Simulation summary

TiLuGe in P4/nmm by N12 -> unit-cell volume (Z = 2) 115.8 Å³
Cu3Au-type Cu3Pt by r2SCAN -> unit-cell volume (4 atoms) 50.01 Å³
RbSnCl3 in Pnma by r2SCAN+rVV10 -> volume of the unit cell 627.6 Å³, number of atoms in the cell 20
AuScHg in P63/mmc by HSE06 -> volume of the unit cell 119.5 Å³, number of atoms in the cell 6
CrLi2NaO4 in I-42m by MACE-MPA-0 (machine-learned potential) -> unit cell volume 189.4 Å³, number of atoms in the cell 16
SnCuO2 in P4mm by PBE+D3(BJ) -> cell volume V (Z = 1) 62.22 Å³
C3Si in Imm2 by LDA -> unit-cell volume 143.1 Å³, number of formula units Z 4
Rh6PdPt in P4/mmm by r2SCAN -> cell volume (Z = 1) 112.4 Å³
Ca3LuPd4 in Im-3m by r2SCAN -> volume of the conventional unit cell (Z = 2) 334.9 Å³, volume per atom 20.93 Å³
BeV2P in P21/m by r2SCAN -> volume of the unit cell (8 atoms) 90.56 Å³
CsAmTe2 in R-3m by r2SCAN+rVV10 -> volume of the conventional unit cell (hexagonal axes, 12 atoms) 490.7 Å³, volume per atom 40.89 Å³
ordered Ge0.25Si0.75O2 in Cmmm by rigid-ion Morse (force field) -> unit cell volume 206.7 Å³, number of atoms in the cell 24
La6C2InSb in Fm-3m by MACE-MPA-0 (machine-learned potential) -> unit cell volume (Z = 4) 1092 Å³
YCu2Sc2Te2O4 in I4/mmm by r2SCAN+D3(BJ) -> cell volume V 357.1 Å³, number of atoms in the cell 22
TaCu5Al4 in P4/mmm by HSEsol -> cell volume V (10 atoms) 131.5 Å³, volume per atom 13.15 Å³
PdAg18N6Se5O18 in P1 by r2SCAN -> unit cell volume 705.6 Å³, number of formula units Z 1, volume per atom 14.70 Å³